Computed values

r2SCAN+rVV10 run on Ba2Sb2As [Immm] finished: permittivity at 633 nm (ε1) = 1.9, permittivity at 633 nm (ε2) = 14
r2SCAN run on Zr3PdAu2Al3 [P-62m] finished: elastic constant (C11) = 226 GPa, elastic constant (C12) = 97.5 GPa, elastic constant (C13) = 113 GPa, elastic constant (C33) = 221 GPa, elastic constant (C44) = 96.2 GPa
r2SCAN run on NaNiNpS3 [Cmcm] finished: energy above hull = 51 meV/atom, cohesive energy = 4.57 eV/atom, density = 5.39 g/cm³, formation energy with spin-orbit coupling = -1.394 eV/atom
r2SCAN with HSE06 band edges run on SnCdCu2Se2S2 [Fmm2, #42], antimony-for-tin substitution finished: emission width at 300 K (hole capture at charge 0) = 0.20 eV
r2SCAN run on Rh2CuTi3 [Cmmm], on the lattice of Rh2CuAl3 finished: lowest optical phonon at the zone centre (negative if imaginary) = -80.46 cm⁻¹
HSE06 run on Ga2Al2InCuO8 [Imm2, #44] finished: calculated band gap = 1.27 eV
r2SCAN run on MAB phase manganese aluminium boride(0 0 1) surface, terminated by a half layer of Mn over AlB2 finished: moment within spheres of topmost atoms (Mn) = 3.35 μB
r2SCAN run on SnGeO3 [R-3, #148] finished: mean electron mass = 0.66 m_e
r2SCAN run on FeCr [Cmme, #67] finished: shear modulus = 109 GPa, Young's modulus = 281 GPa, Poisson ratio = 0.28, density = 7.85 g/cm³, hydrostatic bulk modulus = 216 GPa, universal anisotropy index = 0.03
r2SCAN run on Tb2GeB2O8 [Pbcn, #60] finished: mean phonon frequency (Tb) = 136 cm-1, mean phonon frequency (Ge) = 312 cm-1, mean phonon frequency (B) = 834 cm-1, mean phonon frequency (O) = 523 cm-1
r2SCAN run on PtVTa6 [Pm-3, #200] finished: log moment slope with log volume = 6.18, hydrostatic bulk modulus = 220 GPa
PET-MAD-S 1.6 (machine-learned potential) run on ZnZr2C [R-3m, #166] finished: lowest optical phonon at the zone centre (negative if imaginary) = 104.0 cm⁻¹
r2SCAN+rVV10 run on MoO2(HPO4)·H2O [P2_1/m, #11] finished: distance to the next valence band = 0.19 eV
r2SCAN run on Ba6PtAu2S [R3] finished: states at Fermi level with spin-orbit coupling = 0.54 per eV per atom
r2SCAN+rVV10 shifted to the HSE06 gap run on SnSeS [P6_3mc, #186] finished: calculated onset above band gap = 0.74 eV, onset of direct absorption at 10 per μm = 2.56 eV, direct absorption at 589 nm = 0.68 per μm, efficiency of an ideal solar cell 0.5 μm thick by direct absorption = 13.3 %
r2SCAN+rVV10 shifted to the HSE06 gap run on RbCeTeCl2 [Cmcm] finished: refractive index at long wavelengths = 1.97, electronic permittivity = 3.88, refractive index at 589 nm = 2.06, birefringence at long wavelengths = 0.219, birefringence at 589 nm = 0.294, onset of direct absorption at 1 per μm = 3.08 eV
r2SCAN+rVV10 run on SnSb2Se3S [Pnma, #62] finished: density = 5.50 g/cm³, energy above competing phases = 18 meV/atom, cohesive energy = 3.23 eV/atom
r2SCAN run on ordered Cd0.4Zn0.6S0.4Se0.6 [Imm2, #44], +0.5% (001) biaxial strain finished: volume = 23.7 Å³/atom
optB86b-vdW run on PdNbGe [P6_3mc, #186] finished: energy of formation = -0.38 eV/atom
r2SCAN run on InCoFeTi [F-43m, #216] finished: shear modulus = 75.9 GPa, Young's modulus = 191 GPa, Poisson ratio = 0.26, density = 8.02 g/cm³, hydrostatic bulk modulus = 133 GPa, universal anisotropy index = 0.25
r2SCAN run on ZnPd2Hf [I4/mmm, #139] finished: permittivity at 633 nm (ε1) = 5.0, permittivity at 633 nm (ε2) = 22
r2SCAN run on In2MgSc9 [P4/mmm, #123] finished: log moment slope with log volume = 0.33, hydrostatic bulk modulus = 60.6 GPa
r2SCAN run on IrSnCaO6 [P-31c, #163] finished: volume = 13.3 Å³/atom
HSE06 run on B-type Sc2O3 [C2/m], N on O's site, site 2a at 0 0 0 (remark: further charges may be stable) finished: transition level above valence band (+3/+2) = 1.24 eV, transition level below conduction band (+3/+2) = 3.99 eV, transition level above valence band (+2/0) = 1.58 eV, transition level below conduction band (+2/0) = 3.65 eV, transition level above valence band (0/-1) = 1.68 eV, transition level below conduction band (0/-1) = 3.55 eV
r2SCAN+rVV10 with HSE06 band edges run on Ni(001) on BaF2(110) (fluorite structure) finished: electron barrier = 3.59 eV
CHGNet 0.3.0 (machine-learned potential) run on Ag6AsPS8 [Pm], -2.4% uniaxial strain along [100], other dimensions held (remark: without LO-TO splitting) finished: top optical phonon = 389 cm-1
r2SCAN run on Rb2TiSi3O9 [P63/m], at 300 K finished: lattice thermal conductivity = 2.6 W/(m K), isotopically pure lattice thermal conductivity = 2.6 W/(m K), lattice thermal conductivity in 100 nm grains = 2.2 W/(m K), lattice thermal diffusivity = 1.3 mm²/s, isochoric heat capacity = 2.06 MJ/(m³ K), heat capacity weighted anharmonic linewidth percent of frequency = 2.3
r2SCAN run on TaSb3O8 [Pc, #7] finished: largest shear thickness coupling k2 = 3.8 %, largest clamped film e31f = 1.89 C/m², largest harvesting figure = 6.3 GPa
PBEsol run on SnSi6C [P-42m, #111], -2.4% (001) biaxial strain finished: volume = 18.0 Å³/atom
r2SCAN+U run on SrMnO(BO3) [Pnma], at 300 K finished: lattice thermal conductivity = 3.3 W/(m K), isotopically pure lattice thermal conductivity = 3.4 W/(m K), lattice thermal conductivity in 100 nm grains = 2.5 W/(m K), lattice thermal diffusivity = 1.3 mm²/s, isochoric heat capacity = 2.41 MJ/(m³ K), heat capacity weighted anharmonic linewidth percent of frequency = 2.8
r2SCAN+rVV10 run on Ca6Br5Cl7 [Amm2] finished: energy above hull = 15 meV/atom, cohesive energy = 4.24 eV/atom, density = 2.73 g/cm³
HSE06 run on Mo4Ti(0001) surface [R-3m, #166], d_slab = 13.6 Å (remark: doubtful: it includes the strain energy of another functional's geometry) finished: surface energy = 3.07 J/m2